r2SCAN gives Sm2Zn6As7 (space group P3m1) a cell volume V of 333.0 Å³ and a number of atoms in the cell of 15.